First-principles data

* Lu6IrO12 (R-3): HSE06 unit cell volume (hexagonal axes) 731.4 Å³, number of formula units Z 3
* Ti2PdGe2 (P4/mbm): r2SCAN+SOC unit cell volume (Z = 2) 157.1 Å³, volume per atom 15.71 Å³
* Cs4RbKAs2 (P-62m): PET-OMat-S (machine-learned potential) unit cell volume 1143 Å³, number of formula units Z 3, volume per atom 47.65 Å³
* K2Se (P63/mmc): PBEsol unit cell volume (6 atoms) 184.5 Å³
* MgZn2S3 (Cmc21): PBEsol unit cell volume (Z = 4) 487.4 Å³, volume per atom 20.31 Å³
* CdO (F-43m): PBEsol unit cell volume 130.6 Å³, number of formula units Z 4
* Y3AlC (Pm-3m): PET-OMAD-S (machine-learned potential) unit cell volume (Z = 1) 113.2 Å³
* CdSnSSe (Pmm2): PET-OMAD-S (machine-learned potential) unit cell volume 91.78 Å³, number of atoms in the cell 4, volume per atom 22.95 Å³
* SrSbNO2 (Ima2): revPBE0 unit cell volume 264.0 Å³, number of formula units Z 4
* Sr2CuAl (R3m): PBEsol unit cell volume (hexagonal axes, 12 atoms) 393.9 Å³
* BaSr6Ga4HfTa4O24 (P1): r²SCAN unit cell volume 506.8 Å³, number of atoms in the cell 40
* CsLiSnBr6 (P312): MACE-MPA-0+D3(BJ) (machine-learned potential) unit cell volume (Z = 1) 337.2 Å³, volume per atom 37.46 Å³